Calculated properties

r²SCAN+rVV10 gives vacancy-ordered double perovskite Cl₆Rb₂Ti a magnetic moment per formula unit of 0.00 μB.
r²SCAN predicts that orthorhombic CuInSSe [I2₁2₁2₁] has a magnetic moment per formula unit of 0.00 μB.
PBEsol gives orthorhombic Cr₃Ir₂NiZr₆ [Cmmm] (remark: another spin order may be lower) a magnetic moment per formula unit of 2.28 μB.
vdW-DF3-opt2 gives orthorhombic Ag₄Bi₃ [Immm] a magnetic moment per formula unit of 0.00 μB.
r²SCAN+U predicts that Cs2VF6 [I4/mmm] (remark: the magnetic order is undecided) has a magnetic moment per formula unit of 1.00 μB.
r²SCAN+rVV10 gives tetragonal SnTe₃Tl₄ [I4/mcm] a magnetic moment per formula unit of 0.00 μB.
r²SCAN gives tetragonal BaCuFSe [P4/nmm] a magnetic moment per formula unit of 0.00 μB.
r²SCAN gives monoclinic As₈In₃V₃ [Pm] (remark: doubtful; another spin order may be lower) a magnetic moment per formula unit of 0.64 μB.
HSEsol predicts that orthorhombic MgTe₂Zn [Pmc2₁] has a magnetic moment per formula unit of 0.00 μB.
HSE06 predicts that rhombohedral Ni₂O₆Sr₃ [R-3c] has a magnetic moment per formula unit of 0.00 μB.
r²SCAN gives Nb2V3Ga [Amm2] a magnetic moment per formula unit of 0.00 μB.
PBEsol predicts that cubic Au₂InYb [Fm-3m] has a magnetic moment per formula unit of 0.00 μB.
PBEsol predicts that cubic Ca₂NiO₆W [Fm-3m] (remark: other calculations of this phase find no net moment) has a magnetic moment per formula unit of 2.0 μB.
r²SCAN+rVV10 gives monoclinic Bi₅Cd₂Ga [Cm] a magnetic moment per formula unit of 0.00 μB.
PBEsol predicts that orthorhombic Co₅Ge₆HfNi [Cmm2] has a magnetic moment per formula unit of 0.43 μB.
r²SCAN gives monoclinic K₂O₉Se₂V [Cc] (remark: the magnetic order is undecided) a magnetic moment per formula unit of 1.00 μB.
r²SCAN+U gives rhombohedral AlB₂CrO₆ [R-3] (remark: the magnetic order is undecided) a magnetic moment per formula unit of 3.0 μB.
r²SCAN gives tetragonal KNiSn [P4/nmm] a magnetic moment per formula unit of 0.00 μB.
r²SCAN predicts that CoFeO2(OH)2 [Pm] has a magnetic moment per formula unit of 0.00 μB.
PBEsol gives Hf2MoVO8 [Cmm2] (remark: another spin order may be lower) a magnetic moment per formula unit of 3.0 μB.
r²SCAN+U gives rhombohedral CrF₃O₃W [R3] a magnetic moment per formula unit of 0.00 μB.
r²SCAN predicts that tetragonal CsI₄MgNa [I-4] has a magnetic moment per formula unit of 0.00 μB.
r²SCAN gives rhombohedral Hf₄In₂N₃ [R-3m] a magnetic moment per formula unit of 0.00 μB.
r²SCAN+rVV10 predicts that Sc3ZrTi2Co6 [Cmmm] (remark: doubtful; another spin order may be lower) has a magnetic moment per formula unit of 3.43 μB.
r²SCAN gives orthorhombic InNaTe₂ [Ibam] a magnetic moment per formula unit of 0.00 μB.
r²SCAN predicts that Y2PtGe [Amm2] has a magnetic moment per formula unit of 0.00 μB.
r²SCAN gives orthorhombic Br₃RbSr [Pnma] a magnetic moment per formula unit of 0.00 μB.
PBE gives rhombohedral S₈Sc₃Tm₃ [R-3m] (remark: 4f moments left out) a magnetic moment per formula unit of 0.00 μB.
r²SCAN predicts that FeCo2Ni [P4/mmm] has a magnetic moment per formula unit of 7.09 μB.
r²SCAN gives monoclinic F₂NiO₂Tl [P2₁/m] (remark: another spin order may be lower) a magnetic moment per formula unit of 1.03 μB.
r²SCAN+rVV10 predicts that hexagonal CaRh₆Sn₄ [P-6m2] has a magnetic moment per formula unit of 0.00 μB.
r²SCAN predicts that orthorhombic CdFeOTe [Cmmm] has a magnetic moment per formula unit of 0.00 μB.